{"formula": "BaSrNiWO6", "sg": "F-43m", "xc": "r2SCAN+DMFT at 600 K, paramagnetic", "maximum instantaneous local moment along a single axis (DMFT) [μB]": 1.91, "maximum persistent local moment μ_loc (one Cartesian component, paramagnetic DMFT) [μB]": 1.87, "Eg (DMFT, paramagnetic) [eV]": 3.3}